Computed values

r²SCAN gives SnAlLa2 (Amm2, No. 38) a convex hull distance ΔE_hull of 36 meV atom⁻¹, an E_coh of 4.40 eV atom⁻¹, a density of states at the Fermi level of 0.49 per eV per atom, a bare linear specific-heat coefficient γb of 4.60 mJ/(mol K²), a crystal density of 5.65 g/cm³ and a ΔEf with SOC of -0.723 eV atom⁻¹. r²SCAN predicts that BiPd8Mg2 (C2/m, No. 12) has a convex hull distance ΔE_hull of 26 meV atom⁻¹, an E_coh of 3.91 eV atom⁻¹, a density of states at the Fermi level of 0.35 per eV per atom, a bare linear specific-heat coefficient γb of 8.9 mJ/(mol K²), a crystal density of 10.46 g/cm³ and a ΔEf with SOC of -0.384 eV atom⁻¹. r²SCAN predicts that Sn2Sc4N (I4/mmm, No. 139) has a convex hull distance ΔE_hull of 5 meV atom⁻¹, an E_coh of 5.07 eV atom⁻¹, a density of states at the Fermi level of 0.75 per eV per atom, a bare linear specific-heat coefficient γb of 12.32 mJ/(mol K²), a crystal density of 5.01 g/cm³ and a ΔEf with SOC of -1.151 eV atom⁻¹. r²SCAN gives Rh5Mo3 (Amm2, No. 38) a convex hull distance ΔE_hull of 23 meV atom⁻¹, an E_coh of 5.73 eV atom⁻¹, a density of states at the Fermi level of 0.82 per eV per atom, a bare linear specific-heat coefficient γb of 15.44 mJ/(mol K²) and a crystal density of 11.69 g/cm³. r²SCAN gives Sc3BSb (Pm-3m, No. 221) a convex hull distance ΔE_hull of 59 meV atom⁻¹, an E_coh of 4.92 eV atom⁻¹, a density of states at the Fermi level of 0.51 per eV per atom, a bare linear specific-heat coefficient γb of 6.00 mJ/(mol K²), a crystal density of 4.48 g/cm³ and a ΔEf with SOC of -0.750 eV atom⁻¹. r²SCAN predicts that Mg4AgAu3 (R-3m) has a convex hull distance ΔE_hull of 1 meV atom⁻¹, an E_coh of 3.02 eV atom⁻¹, a density of states at the Fermi level of 0.28 per eV per atom, a bare linear specific-heat coefficient γb of 5.28 mJ/(mol K²), a crystal density of 9.38 g/cm³ and a ΔEf with SOC of -0.530 eV atom⁻¹. r²SCAN gives GaZn2Ta (P4/mmm, No. 123) a convex hull distance ΔE_hull of 0.0 meV atom⁻¹, an E_coh of 3.62 eV atom⁻¹, a density of states at the Fermi level of 0.18 per eV per atom, a bare linear specific-heat coefficient γb of 1.72 mJ/(mol K²), a crystal density of 10.67 g/cm³ and a ΔEf with SOC of -0.185 eV atom⁻¹. Experiment gives Ti2InC (P63/mmc) a density of 6.19 g/cm³ (X-ray diffraction). r²SCAN predicts that Ti2InC (R-3m) has a convex hull distance ΔE_hull of 29 meV atom⁻¹, an E_coh of 5.61 eV atom⁻¹, a density of states at the Fermi level of 0.32 per eV per atom, a bare linear specific-heat coefficient γb of 3.04 mJ/(mol K²) and a crystal density of 6.15 g/cm³. r²SCAN predicts that SnAuPt6 (P4/mmm, No. 123) has a convex hull distance ΔE_hull of 50 meV atom⁻¹, an E_coh of 5.24 eV atom⁻¹, a density of states at the Fermi level of 1.02 per eV per atom, a bare linear specific-heat coefficient γb of 19.12 mJ/(mol K²), a crystal density of 19.24 g/cm³ and a ΔEf with SOC of -0.129 eV atom⁻¹. r²SCAN+U predicts that OsNiBa2O6 (P-3m1, No. 164) has a convex hull distance ΔE_hull of 0.0 meV atom⁻¹, a density of states at the Fermi level of 0.53 per eV per atom, a bare linear specific-heat coefficient γb of 12.6 mJ/(mol K²), a crystal density of 7.67 g/cm³ and a ΔEf with SOC of -2.154 eV atom⁻¹. r²SCAN predicts that AlPd4La2Ge3 (P-4m2, No. 115) has a convex hull distance ΔE_hull of 31 meV atom⁻¹, an E_coh of 4.86 eV atom⁻¹, a density of states at the Fermi level of 0.57 per eV per atom, a bare linear specific-heat coefficient γb of 13.5 mJ/(mol K²) and a crystal density of 8.10 g/cm³. r²SCAN gives Cu3NiTi2 (Fddd, No. 70) a convex hull distance ΔE_hull of 77 meV atom⁻¹, an E_coh of 4.43 eV atom⁻¹, a density of states at the Fermi level of 0.28 per eV per atom, a bare linear specific-heat coefficient γb of 4.02 mJ/(mol K²) and a crystal density of 7.46 g/cm³.